First-principles data

At the DFT-r2SCAN level, CaFe4Al8 intermetallic in I4/mmm shows a smallest cell that fits diamond(001) within 2% of 63 Å² and a strain at the best simple match to diamond(001) of 18.7 %.